Calculated properties

ScZrRh5P2 (P4/mmm)
functional: DFT-PBEsol
density: 8.94 g cm⁻³
N(EF): 0.45 per eV per atom

LiAgF4 (C2/m)
functional: DFT (r2SCAN)
ΔE vs. competing phases: 10 meV per atom

Na3CaCoFe3O8 (P1)
functional: DFT (r2SCAN)
density: 3.54 g cm⁻³
ΔE vs. competing phases: 53 meV per atom
crystal binding energy relative to isolated atoms: 4.77 eV atom⁻¹

Zr4CoNi5Sn4 (P-42m)
functional: DFT-PBEsol
density: 8.48 g cm⁻³
N(EF): 0.47 per eV per atom